Simulation summary

Within PET-MAD-S 1.6 (machine-learned potential), AlGa3P2Sb2 [Pm] is found to have a conventional cell volume of 194.9 Å³ and a number of atoms in the cell of 8. InAl3P2Bi2 [Amm2] was studied in PET-OMat-S (machine-learned potential), where its volume of the unit cell equals 446.3 Å³ and its number of atoms in the cell equals 16. Within DFT-PBEsol, titania (TiO2) [P3_221] is found to have a conventional cell volume of 177.2 Å³ and a number of atoms in the cell of 9. Within DFT-PBEsol, SnPb2P2Se6 [P3] is found to have a cell volume (Z = 1) of 302.1 Å³. Within DFT-PBEsol, TiAlSi [P3_212] is found to have a unit cell volume (Z = 3) of 135.5 Å³. V3HBr5 [Cmcm] was studied in r2SCAN+U+rVV10, where its volume of the unit cell equals 866.9 Å³, its number of atoms in the cell equals 36 and its volume per atom equals 24.08 Å³. Within DFT-PBEsol, cubic GeTiO3 is found to have a cell volume V of 56.70 Å³ and a number of atoms in the cell of 5. Within DFT (r2SCAN), AgCuAl [P3m1] is found to have a unit cell volume of 44.29 Å³, a number of formula units Z of 1 and a volume per atom of 14.76 Å³. Hg4Te3Se [P-43m] was studied in DFT-PBEsol, where its volume of the unit cell equals 265.4 Å³, its number of formula units Z equals 1 and its volume per atom equals 33.17 Å³. CuSbBO5 [C2/c] was studied in r2SCAN+U, where its unit-cell volume equals 332.5 Å³, its number of formula units Z equals 4 and its volume per atom equals 10.39 Å³. rock-salt hafnium mononitride [Fm-3m] was studied in MACE-MPA-0 (machine-learned potential), where its cell volume V (Z = 4) equals 93.18 Å³. HfAl8C7 [R3m] was studied in DFT (r2SCAN), where its unit-cell volume (hexagonal axes) equals 560.2 Å³ and its number of atoms in the cell equals 48. calcium indate (CaIn2O4) [Fd-3m] was studied in hybrid DFT (HSE06), where its unit cell volume equals 795.8 Å³, its number of formula units Z equals 8 and its volume per atom equals 14.21 Å³. NdCo2Ge2 [I4/mmm] was studied in DFT (r2SCAN), where its conventional cell volume equals 166.6 Å³ and its number of atoms in the cell equals 10. K2Mn2Sb2O7 [P-3m1] was studied in PBE+U, where its unit cell volume equals 261.6 Å³ and its number of formula units Z equals 1. Ti3Cu3C [Fd-3m] was studied in DFT (r2SCAN), where its unit-cell volume equals 1420 Å³ and its number of atoms in the cell equals 112. scandia (Sc2O3) [C2/m] was studied in DFT-PBEsol, where its unit cell volume equals 238.4 Å³ and its number of formula units Z equals 4. Within DFT (r2SCAN), Na2PdH2 [I4/mmm] is found to have a conventional cell volume (10 atoms) of 141.0 Å³. CuAu-ordered copper indium diselenide was studied in r2SCAN+rVV10, where its cell volume equals 96.84 Å³, its number of atoms in the cell equals 4 and its volume per atom equals 24.21 Å³. Within DFT (r2SCAN), SrInAlO4 [C2/c] is found to have a cell volume V of 803.0 Å³, a number of atoms in the cell of 56 and a volume per atom of 14.34 Å³. La6Co2Ni [P-31m] was studied in hybrid DFT (HSE06), where its unit-cell volume (Z = 1) equals 291.3 Å³. MnCrVO6 [P4_2nm] was studied in r2SCAN+U, where its conventional cell volume equals 172.4 Å³, its number of formula units Z equals 2 and its volume per atom equals 9.580 Å³. Within DFT (r2SCAN), GaMo3N5 [Pna21] is found to have a volume of the conventional unit cell (Z = 8) of 784.8 Å³. B2 IrAl [Pm-3m] was studied in DFT-PBEsol, where its unit cell volume equals 26.81 Å³ and its number of atoms in the cell equals 2. Within AM05, B2 ruthenium aluminide [Pm-3m] is found to have a unit cell volume of 26.31 Å³ and a number of atoms in the cell of 2. Ga5P2As3 [Imm2] was studied in PBE+D3(BJ), where its cell volume equals 439.2 Å³ and its number of formula units Z equals 2. Within DFT-PBE, Sc2GaN3 [P-3m1] is found to have a cell volume of 65.35 Å³ and a number of atoms in the cell of 6. Within HISS, NaLi2LaP2 [P-3m1] is found to have a volume of the conventional unit cell (Z = 1) of 114.3 Å³. Within hybrid DFT (HSE06), RbBiGeS4 [P2_1/c] is found to have a conventional cell volume (28 atoms) of 815.4 Å³. Within DFT (r2SCAN), LiO3 [Cm] is found to have a unit cell volume of 150.1 Å³, a number of formula units Z of 4 and a volume per atom of 9.380 Å³. InGa4AlN6 [P3m1] was studied in DFT (LDA), where its volume of the unit cell (Z = 1) equals 140.2 Å³. Mg2NF [I4_1/amd] was studied in DFT-PBE, where its volume of the unit cell equals 181.1 Å³, its number of atoms in the cell equals 16 and its volume per atom equals 11.32 Å³.